DFT results

Formula, Symmetry, Functional, Remark, Result
Ta2Si, I4/mcm, r2SCAN+rVV10, -, Wulff-averaged surface energy 3.05 J/m2; equilibrium morphology flatness 1.09; elongation ratio of the Wulff shape 1; Wulff crystal sphericity 0.97; formation energy ΔEf for a 5 nm crystallite -0.248 eV/atom
La2O3, C2/m, DFT (r2SCAN), -, Wulff-averaged surface energy 0.37 J/m2; Wulff area ratio A_{hkl}/A_total for the dominant form 63 %; equilibrium morphology flatness 4.33; elongation ratio of the Wulff shape 1.04; Wulff crystal sphericity 0.64; formation energy ΔEf for a 5 nm crystallite -3.492 eV/atom
CsC7Bi3, No. 7, r2SCAN+rVV10, -, Wulff-averaged surface energy 0.45 J/m2; Wulff area ratio A_{hkl}/A_total for the dominant form 75 %; equilibrium morphology flatness 6.22; elongation ratio of the Wulff shape 1.11
Cs2MgSnSe4, No. 121, r2SCAN+rVV10, -, Wulff-averaged surface energy 0.33 J/m2; Wulff area ratio A_{hkl}/A_total for the dominant form 52 %; equilibrium morphology flatness 1; elongation ratio of the Wulff shape 1.87; Wulff crystal sphericity 0.87; formation energy ΔEf for a 5 nm crystallite -1.099 eV/atom
Na2Ca2MgCo2Si2, No. 107, r2SCAN+rVV10, -, Wulff-averaged surface energy 0.67 J/m2; Wulff area ratio A_{hkl}/A_total for the dominant form 51 %; equilibrium morphology flatness 2.48; elongation ratio of the Wulff shape 1; Wulff crystal sphericity 0.81; formation energy ΔEf for a 5 nm crystallite -0.153 eV/atom
HfZrC, No. 74, DFT (r2SCAN), -, Wulff-averaged surface energy 2.074 J/m2; equilibrium morphology flatness 1.01; elongation ratio of the Wulff shape 1; Wulff crystal sphericity 0.90; formation energy ΔEf for a 5 nm crystallite -0.460 eV/atom
BaGa2As2, No. 14, DFT (r2SCAN), -, Wulff-averaged surface energy 0.47 J/m2; Wulff area ratio A_{hkl}/A_total for the dominant form 61 %; equilibrium morphology flatness 1.27; elongation ratio of the Wulff shape 1.01; Wulff crystal sphericity 0.83; formation energy ΔEf for a 5 nm crystallite -0.699 eV/atom
potassium diselenide (K2Se2), No. 189, r2SCAN+rVV10, with most of the surface rearranged, Wulff-averaged surface energy 0.32 J/m2; Wulff area ratio A_{hkl}/A_total for the dominant form 48 %; equilibrium morphology flatness 1; elongation ratio of the Wulff shape 1.02; Wulff crystal sphericity 0.94; formation energy ΔEf for a 5 nm crystallite -1.025 eV/atom